Within EAM (force field), rhombohedral Co5NiCu (space group R3m) is found to have a bulk modulus B of 167 GPa.

tetragonal MgNiRh2B (space group P4/mmm) was studied in DFT (r2SCAN), where its Vzz at the Mg nucleus equals -0.61 ×10²¹ V/m², its η of the EFG at Mg equals 0.00, its absolute value of eQV_zz/h at the magnesium nucleus equals 2.96 MHz, its highest nuclear quadrupole resonance frequency of magnesium equals 0.887 MHz, its Vzz at the Ni nucleus equals 0.18 ×10²¹ V/m² and its η of the EFG at Ni equals 0.00.

trigonal lead bromide iodide (space group P3m1) was studied in DFT (r2SCAN), where its r²SCAN bandgap excluding SOC equals 2.80 eV.

Within r2SCAN+U, RbCaNpCl6 (space group P-31c) is found to have an E_hull of 41 meV/atom and a crystal density of 3.03 g/cc.

NbV (space group Pm-3m) was studied in DFT (r2SCAN), where its plasma frequency equals 6.57 eV, its rms band velocity at the Fermi level equals 4.00 ×10⁵ m/s and its electrical resistivity times electron MFP equals 5.06 ×10⁻¹⁶ Ω m².

monoclinic C4H12AgCsN2O8S4 (space group C2/c) was studied in r2SCAN+rVV10, where its Vzz at the N nucleus equals -8.71 ×10²¹ V/m², its η of the EFG at N equals 0.79, its absolute value of eQV_zz/h at the nitrogen nucleus equals 4.30 MHz and its highest nuclear quadrupole resonance frequency of nitrogen equals 4.08 MHz.

monoclinic HfZrTi2Se8 (space group C2/m) was studied in HSE06+D3(BJ), where its theoretical energy band gap equals 0.41 eV.

chalcopyrite cadmium silicon arsenide was studied in DFT (r2SCAN), where its lattice thermal conductivity along the most conductive direction at 300 K (BTE, r2SCAN) equals 7.89 W/(m K) and its fraction of bulk lattice thermal conductivity retained at a grain size of 50 nm at 300 K (r2SCAN) equals 31 %.

Ag3TaSe2S2 (space group Cmm2) (at 300 K) was studied in r2SCAN+rVV10, where its lattice contribution to the thermal conductivity parallel to a equals 1.3 W/(m K), its κL,b equals 1.5 W/(m K) and its κL,c equals 1.4 W/(m K).

Within DFT (r2SCAN), orthorhombic Rh3PdSn2 (space group Pmc2_1) is found to have a theoretical Eg^SOC of 0.00 eV.

Within r2SCAN+rVV10, monoclinic Ba2AgZnN (space group P2_1/m) is found to have a volume per atom of 27.0 A^3/atom.

Within DFT (PBEsol), rhombohedral CaSc2ZrO6 (space group R3) is found to have a volume per atom of 12.3 A^3/atom.

monoclinic Am2TaVO6 (space group P2_1/c) was studied in hybrid DFT (HSE06), where its maximum absolute site-projected moment within Am spheres equals 5.82 μB and its maximum absolute site-projected moment within V spheres equals 2.15 μB.

Within r2SCAN+U, tetragonal Sr2TaVO6 (space group I4/m) is found to have a K/G of 1.80, a longitudinal wave speed cL of 6.69 km/s, a shear wave velocity of 3.78 km/s, a mean sound speed of 4.20 km/s, a Debye temperature (ΘD) of 540 K and a lower limit of lattice thermal conductivity of 1.5 W/(m K).

Within DFT (r2SCAN), PbTiO3 (space group P21/m) (at 300 K) is found to have a frequency ω at which the normalized cumulative κL reaches 50% of 53 cm^-1 and a frequency ω at which the normalized cumulative κL reaches 90% of 392 cm^-1.

Within DFT (r2SCAN), tetragonal ScIn (space group P4/mmm) is found to have a real part of the relative permittivity at 633 nm of 5.5 and an imaginary dielectric function ε2(633 nm) of 16.

Within DFT (r2SCAN), cubic BaSn2 (space group Fd-3m) (remark: metallic, and in good metals electrons carry most of the heat) is found to have a K/G of 1.59, a longitudinal wave speed cL of 3.35 km/s, a shear wave velocity of 1.96 km/s, a mean sound speed of 2.17 km/s, a Debye temperature (ΘD) of 204 K and a lower limit of lattice thermal conductivity of 0.40 W/(m K).

Within DFT (r2SCAN), half-Heusler TiPtSn is found to have an optical dielectric constant of 18.2, an ε_ionic of 5.71, a refraction index of 4.27, a birefringence Δn of 0.000, a reflectance R (hν < Eg) of 0.385 and an electronic part of the polarisability (αel) of 12.0 Å³ per formula unit.

Within DFT (r2SCAN), a (100) slab of orthorhombic potassium zinc phosphate (space group Pna2_1) (terminated by half a plane of K over O, Zn, PO, 2 O, 2 O, PO, Zn, O, 2 K and O, from the bulk band edges) is found to have a surface electron affinity of 1.13 eV.

Within r2SCAN+SOC, holes in the valence band of monoclinic SbP3O9 (space group Cc) (remark: The holes are so heavy that they may hop rather than move in bands, which the calculation assumes) is found to have a S (300 K, doping 1e+18 cm⁻³) of 746 μV K⁻¹, a S (300 K, doping 1e+19 cm⁻³) of 547 μV K⁻¹, a S (300 K, doping 1e+20 cm⁻³) of 349 μV K⁻¹ and a S (300 K, doping 1e+21 cm⁻³) of 149 μV K⁻¹.

tetragonal Co2RhIr (space group I-4m2) was studied in DFT (r2SCAN), where its Rh magnetic moment equals 0.17 μB and its Ir magnetic moment equals 0.39 μB.

Within PET-OMat-S (machine-learned potential), cubic Mg3Cu3P4 (space group P-43m) is found to have a lowest optical-branch frequency at the BZ center (negative for an imaginary mode) of 71.71 cm^-1.

Within DFT (r2SCAN), tetragonal Zn2PdO4 (space group P4_122) (T = 300 K) is found to have a frequency ω at which the normalized cumulative κL reaches 50% of 51 cm^-1 and a frequency ω at which the normalized cumulative κL reaches 90% of 94 cm^-1.

Within r2SCAN+U, tetragonal BaYCuFeO5 (space group P4mm) is found to have a Vzz at the Cu nucleus of -6.43 ×10²¹ V/m², a η of the EFG at Cu of 0.00, an absolute value of eQV_zz/h at the copper nucleus of 34.2 MHz, a highest nuclear quadrupole resonance frequency of copper of 17.1 MHz, a Vzz at the Fe nucleus of -0.48 ×10²¹ V/m² and a η of the EFG at Fe of 0.00.